Calculated properties

| formula | space group | case | theory | remark | result |
|---|---|---|---|---|---|
| Cu1 Ga1 S2 | #31 | holes | r2SCAN + SOC | The undoped crystal's own electrons and holes change the coefficient by 10 μV/K or more up to 10¹⁹ per cm³ at 300 K, up to 10²⁰ at 600 K and up to 10²⁰ at 900 K, and the second set's often at heavier doping and lower temperature too. Those values, of which some even have their sign reversed, hang on the gap, and on giving electrons and holes the same relaxation time. r2SCAN can close a real gap. HSE06 gives these bands a gap of 0.73 eV | S (600 K, doping 1e+18 cm⁻³) -26 μV/K; S (600 K, doping 1e+19 cm⁻³) 22 μV/K; S (600 K, doping 1e+20 cm⁻³) 165 μV/K; S (600 K, doping 1e+21 cm⁻³) 42 μV/K |
| Pt1 S2 V1 | #194 | - | DFT (r2SCAN) | - | PDOS(E_F) of platinum 5d orbitals per eV per atom of Pt 0.44; PDOS(E_F) of vanadium 3d orbitals per eV per atom of V 0.56; PDOS(E_F) of sulfur 3p orbitals per eV per atom of S 0.065 |
| NaO(0001) (P-62m) contacted by PrB6(111) (Pm-3m) | - | - | r2SCAN+rVV10 with HSE06 band edges | this method failed a lab check: a barrier's change between two metals on one substrate; 4f levels left out | n-type Schottky barrier height 1.46 eV; p-type Schottky barrier height 2.51 eV |
| In1 Mg2 Pt1 Sr1 | #107 | - | DFT (r2SCAN) | - | average Bader volume per Sr atom 20.3 Å3; average Bader volume per Mg atom 8.4 Å3; average Bader volume per Pt atom 43.4 Å3; average Bader volume per In atom 43.2 Å3 |
| H-LaBO3 | - | Tm replacing La | r2SCAN with HSE06 band edges | further charges may be stable; 4f levels left out | (1+/0) charge transition level above the VBM 0.86 eV; (1+/0) charge transition level below the CBM 5.40 eV; (0/2-) charge transition level above the VBM 5.58 eV; (0/2-) charge transition level below the CBM 0.68 eV |
| Ni2 P2 Sr1 | #139 | - | DFT (PBEsol) | - | min. optical phonon freq. at Γ (imag. as negative) 93.97 cm⁻¹; phonon contribution to the basal-plane electrical resistivity at room temperature 33.67 μΩ·cm; ρ_c (phonon-limited, 300 K) 56.00 μΩ·cm; electron-phonon coupling constant λ 0.736; conduction-electron mean free path at room temperature 3.308 nm |
| Ag2MgSnS4 | I-4 | bands: hse06, direction: fastest, kelvin: 300, field: 100, length: 50 | ensemble Monte Carlo (on r2SCAN's valleys corrected by HSE06) | - | peak electron drift velocity 1.64 10⁷ cm/s; field strength at which the electron drift velocity rises to 90% of its maximum 47 kV/cm; electric field at peak electron drift velocity 66 kV/cm; percentage fall in electron velocity from its maximum on doubling the field 26 %; v_drift (electrons, F = 100 kV/cm) 1.43 10⁷ cm/s; average carrier energy for electrons under a 100 kV/cm applied field 0.443 eV |
| Ag2 Br3 Cl2 Cs3 | #139 | uniaxial strain ∥ [110]: +2%, transverse dimensions constant | DFT (PBEsol) | without LO-TO splitting | ω_max(Γ) 192 cm⁻¹ |